DFT results

hexagonal Co4 Ge1 Sn1 (P-6m2) was studied in DFT (PBEsol), where its volume of the unit cell equals 73.60 Å³, its number of formula units Z equals 1 and its volume per atom equals 12.27 Å³.
Rh (Fm-3m) was studied in LAK, where its conventional cell volume equals 58.17 Å³ and its number of atoms in the cell equals 4.